Al1 Fe14 Ti1 (Cmmm) | r2SCAN | energy above the convex hull 16 meV atom⁻¹ | energy of cohesion 4.68 eV/atom | density of states at the Fermi level 0.53 per eV per atom | bare Sommerfeld coefficient 20.0 mJ/(mol K²) | D_calc 7.40 g cm⁻³
Ca2Pd7Si4 (Pmn21) | r2SCAN | energy above the convex hull 0.0 meV atom⁻¹ | energy of cohesion 4.77 eV/atom | density of states at the Fermi level 0.33 per eV per atom | bare Sommerfeld coefficient 10.1 mJ/(mol K²) | D_calc 7.14 g cm⁻³